According to DFT-r2SCAN, Li₂AlB (space group #216) has a density of 2.01 g/cm³ and a cohesive energy of 3.17 eV/atom.
According to DFT-r2SCAN, PbBeGeO4 (space group I-4) has a density of 6.15 g/cm³ and an energy above competing phases of 36 meV/atom.
According to DFT-r2SCAN, FePtAu (space group #99) has a density of 16.36 g/cm³, an energy above competing phases of 62 meV/atom, a cohesive energy of 4.75 eV/atom and a states at Fermi level of 0.51 per eV per atom.
At the DFT-r2SCAN level, BeScF₅ (space group #82) shows a density of 2.91 g/cm³, an energy above competing phases of 5 meV/atom and a cohesive energy of 5.67 eV/atom.
According to r²SCAN+rVV10, Th₆O₆Te₅Cl₂ (space group #107) has a density of 8.80 g/cm³ and a cohesive energy of 6.67 eV/atom.
According to DFT-r2SCAN, Fe₃Al₂Ge (space group #191) has a density of 5.56 g/cm³, a cohesive energy of 4.31 eV/atom and a states at Fermi level of 0.356 per eV per atom.
At the r²SCAN+rVV10 level, V₃O₂(PO₄) (space group #2) shows a density of 4.59 g/cm³, an energy above competing phases of 53 meV/atom, a cohesive energy of 6.06 eV/atom and a states at Fermi level of 0.52 per eV per atom.
According to DFT-r2SCAN, KSrGeF₇ (space group #5) has a density of 3.56 g/cm³, an energy above competing phases of 34 meV/atom and a cohesive energy of 4.55 eV/atom.
According to DFT-r2SCAN, HgB₂S₄ (space group #82) has a density of 4.81 g/cm³, an energy above competing phases of 57 meV/atom and a cohesive energy of 3.89 eV/atom.
At the DFT-r2SCAN level, GdHfRu6B4 (space group Pmmm) shows a density of 10.63 g/cm³, a cohesive energy of 6.57 eV/atom and a states at Fermi level of 0.66 per eV per atom.
According to r²SCAN+rVV10, La₂PI₂ (space group #164) has a density of 5.29 g/cm³, an energy above competing phases of -53 meV/atom, a cohesive energy of 4.81 eV/atom and a states at Fermi level of 0.35 per eV per atom.
According to r²SCAN+rVV10, K₄RhPdC₄ (space group #164) has a density of 2.90 g/cm³, a cohesive energy of 4.36 eV/atom and a states at Fermi level of 0.21 per eV per atom.
As measured, CuInS2 (I-42d) has a density of 4.8 g/cm³ (roquesite, given as specific gravity). At the DFT-r2SCAN level, roquesite (CuInS₂) shows a density of 4.75 g/cm³, an energy above competing phases of -57 meV/atom and a cohesive energy of 3.69 eV/atom.
As measured, LiTl2YCl6 (phase not stated) has a density of 4.58 g/cm³ (single crystal, 1% Ce-doped). At the DFT-r2SCAN level, LiTl2YCl6 (space group Fm-3m) shows a density of 4.41 g/cm³, an energy above competing phases of 21 meV/atom and a cohesive energy of 3.73 eV/atom.
According to DFT-r2SCAN, ThRu₂P₂ (space group #139) has a density of 9.70 g/cm³, an energy above competing phases of 58 meV/atom, a cohesive energy of 6.14 eV/atom and a states at Fermi level of 0.49 per eV per atom.
In experiments on BaGeS3 (orthorhombic), the density is 3.83 g/cm³ (calculated from X-ray cell). According to r²SCAN+rVV10, BaGeS₃ (space group #14) has a density of 3.87 g/cm³, an energy above competing phases of 34 meV/atom and a cohesive energy of 4.42 eV/atom.
According to DFT-PBEsol, YTi₃B₂ (space group #191) has a density of 4.70 g/cm³ and a states at Fermi level of 1.17 per eV per atom.
At the DFT-r2SCAN level, Cs₂ClF (space group #123) shows a density of 3.68 g/cm³, an energy above competing phases of 72 meV/atom and a cohesive energy of 3.37 eV/atom.
According to r²SCAN+rVV10, TlVF₃ (space group #194) has a density of 6.94 g/cm³ and a cohesive energy of 4.61 eV/atom.
At the r²SCAN+rVV10 level, Tl₂P₂S₆ (space group #71) shows a density of 4.54 g/cm³, an energy above competing phases of -44 meV/atom and a cohesive energy of 3.44 eV/atom.
At the DFT-r2SCAN level, CeNiGe₃ (space group #65) shows a density of 7.36 g/cm³, an energy above competing phases of 18 meV/atom, a cohesive energy of 4.66 eV/atom and a states at Fermi level of 0.55 per eV per atom.
According to DFT-r2SCAN, Na4Al3Si3O12(O2) (space group P1) has a density of 2.75 g/cm³, an energy above competing phases of 64 meV/atom and a cohesive energy of 5.53 eV/atom.
In the lab, K2PtI6 (cubic, Fm-3m) shows a density of 5.18 g/cm³ (printed as specific gravity). At the r²SCAN+rVV10 level, K₂PtI₆ (space group #87) shows a density of 5.16 g/cm³, an energy above competing phases of -31 meV/atom and a cohesive energy of 2.73 eV/atom.
When FeOF (rutile, P42/mnm) is measured, the density is 4.53 g/cm³ (directly observed density). At the r²SCAN+U level, FeOF (space group #84) shows a density of 4.61 g/cm³ and an energy above competing phases of 2 meV/atom.
At the DFT-r2SCAN level, LaMnNi₄ (space group #65) shows a density of 8.03 g/cm³, an energy above competing phases of 19 meV/atom, a cohesive energy of 4.55 eV/atom and a states at Fermi level of 0.63 per eV per atom.
According to DFT-r2SCAN, KSc₂F₇ (space group #65) has a density of 3.12 g/cm³, an energy above competing phases of -23 meV/atom and a cohesive energy of 5.57 eV/atom.
At the DFT-r2SCAN level, CuTi₂N₃ (space group #166) shows a density of 5.16 g/cm³ and a cohesive energy of 5.86 eV/atom.
According to DFT-r2SCAN, La₂CuO₃F₂ (space group #66) has a density of 6.72 g/cm³, an energy above competing phases of 99 meV/atom and a cohesive energy of 5.97 eV/atom.
At the DFT-r2SCAN level, Ti₂FeB₂ (space group #65) shows a density of 5.52 g/cm³, an energy above competing phases of 34 meV/atom, a cohesive energy of 6.01 eV/atom and a states at Fermi level of 0.43 per eV per atom.
At the DFT-r2SCAN level, Li₂CuBN₂ (space group #164) shows a density of 2.76 g/cm³ and a cohesive energy of 4.42 eV/atom.
At the r²SCAN+rVV10 level, MgCd₂PI₃ (space group #6) shows a density of 4.46 g/cm³, an energy above competing phases of 60 meV/atom and a cohesive energy of 2.44 eV/atom.
At the r²SCAN+rVV10 level, AlPS4 (space group I-4) shows a density of 2.33 g/cm³, an energy above competing phases of -15 meV/atom and a cohesive energy of 3.95 eV/atom.